Calculated properties

| Formula | Symmetry | Functional | Unit cell volume [Å³] | Number of formula units Z | Volume per atom [Å³] |
|---|---|---|---|---|---|
| trigonal AlLuO6Te | No. 149 | HSE06 | 103.8 | 1 | 11.53 |